DFT results

Formula & Symmetry & Functional & Superconducting temperature by anisotropic Eliashberg theory in r2SCAN [K] \\
\hline
SnLa$_2$Se & P4/mmm & anisotropic Eliashberg theory in r2SCAN & 0.0 \\